DFT results

Formula	Space group	Method	Result
V5MoAl2	I4/mmm	r2SCAN	unit cell volume (16 atoms) 228.5 Å³
hexagonal Fe2RuPdP4	P6_3/mmc	r2SCAN+rVV10	volume of the unit cell (Z = 2) 210.7 Å³
trigonal HfSi5Ge6	P3m1	PBEsol	volume of the unit cell (12 atoms) 269.0 Å³
monoclinic HfNbCrN3	C2	PBEsol	volume of the unit cell (12 atoms) 122.9 Å³; volume per atom 10.24 Å³
monoclinic GaAl2N3	C2/m	PBEsol	volume of the conventional unit cell (24 atoms) 207.9 Å³
orthorhombic GeSi6C	Amm2	r2SCAN	cell volume 282.9 Å³; number of formula units Z 2
Ca2Zn4GaGe3	P-4m2	r2SCAN	unit-cell volume (10 atoms) 188.9 Å³; volume per atom 18.89 Å³
tetragonal In5P4Sb	I-4m2	r2SCAN	volume of the unit cell 549.2 Å³; number of formula units Z 2
tetragonal PbPr2Sc2O7	I4/mmm	PBEsol	cell volume 329.8 Å³; number of atoms in the cell 24
MgSrCaFeO6	F-43m	OFR2	volume of the unit cell (Z = 4) 498.8 Å³
tetragonal ordered Ba0.75Ca0.25ZrO3	P-42m	LDA	cell volume (20 atoms) 278.9 Å³; volume per atom 13.94 Å³
tetragonal Ti5Mo4Co	P4/mmm	SOGGA	volume of the conventional unit cell 146.7 Å³; number of atoms in the cell 10; volume per atom 14.67 Å³
orthorhombic ScCoBC	Pmc2_1	HSE06	cell volume V 262.7 Å³; number of formula units Z 6
B20 FeGe	P213	vdW-DF-cx	unit cell volume 97.68 Å³; number of atoms in the cell 8; volume per atom 12.21 Å³
BaB3C2N	C2	r2SCAN	cell volume 188.4 Å³; number of atoms in the cell 14; volume per atom 13.46 Å³
orthorhombic Zr4N4AtI3	Amm2	rev-vdW-DF2	unit cell volume 589.4 Å³; number of atoms in the cell 24; volume per atom 24.56 Å³
monoclinic CoPdAu2Sn4	C2/m	r2SCAN	cell volume V 324.5 Å³; number of formula units Z 2
monoclinic Zr3Ni4Zn2	C2/m	r2SCAN	unit cell volume 273.3 Å³; number of atoms in the cell 18
rhombohedral MgY2Te4	R-3m	r2SCAN+D3(BJ)	unit cell volume (hexagonal axes) 671.9 Å³; number of formula units Z 3
tetragonal CoSi4O10	P4/ncc	HSE06+D3	conventional cell volume (Z = 4) 797.9 Å³; volume per atom 13.30 Å³
trigonal MgCu2O3	P3m1	MACE-MPA-0 (machine-learned potential)	cell volume 142.2 Å³; number of formula units Z 2
orthorhombic ordered Mg0.2Zn0.8S0.8Se0.2	Imm2	r2SCAN	conventional cell volume (20 atoms) 415.7 Å³; volume per atom 20.78 Å³
ZrN	P63/mmc	PET-OMat-S (machine-learned potential)	cell volume 48.60 Å³; number of formula units Z 2; volume per atom 12.15 Å³
tetragonal Ni6GaAs	P4/mmm	r2SCAN	unit cell volume 88.64 Å³; number of atoms in the cell 8
rhombohedral ZnGa2ZrN4	R3m	HSE06	conventional cell volume (hexagonal axes) 283.9 Å³; number of formula units Z 3
cubic SrCd5	F-43m	PET-OMat-S (machine-learned potential)	cell volume V (24 atoms) 635.7 Å³
triclinic ordered Si0.75Ge0.25SSe	P1	LDA	volume of the conventional unit cell 274.6 Å³; number of atoms in the cell 12
rhombohedral InP	R-3m	r2SCAN	unit cell volume (hexagonal axes) 311.3 Å³; number of atoms in the cell 12
YGaAlN3	Cm	PET-MAD-S 1.6+D3(BJ) (machine-learned potential)	volume of the unit cell 304.5 Å³; number of atoms in the cell 24; volume per atom 12.69 Å³
tetragonal Cs2Ca2SbBi	P4mm	PBEsol+D3(BJ)	conventional cell volume (Z = 1) 241.0 Å³
SrBeF4	P21/c	r2SCAN+rVV10	volume of the conventional unit cell 289.4 Å³; number of formula units Z 4; volume per atom 12.06 Å³
Cu3Au-type Pt3Sn	-	r2SCAN	volume of the unit cell 65.24 Å³; number of formula units Z 1